Calculated properties

[r2SCAN+rVV10] monoclinic AcSBr in #14: effective mass of electrons at an angle of 3° to the crystallographic c axis = 0.49 m_e, effective mass of electrons along the crystallographic b axis = 1.0 m_e, mn* at 3° to the bc-plane normal = 7.9 m_e
[r2SCAN+rVV10] rhombohedral YbAgK2Cl6 in #166: me* (∥ ab) = 4.4 m_e, electron effective mass me* along the c direction = 19 m_e